* rhombohedral SbI3 [R-3], on the r2SCAN+rVV10 structure: DD-r2SCANH with spin-orbit coupling theoretical lowest direct bandgap 2.56 eV; vs experimental value: band gap = 2.3 eV
* Fe(SO4)2 [R3]: HSE06 theoretical lowest direct bandgap 0.78 eV
* magnesite (MgCO3) [R-3c]: BEEF-vdW theoretical lowest direct bandgap 5.84 eV
* Pa2FeS6 [P21/c, monoclinic]: r2SCAN theoretical lowest direct bandgap 0.60 eV, theoretical band gap including spin-orbit coupling 0.44 eV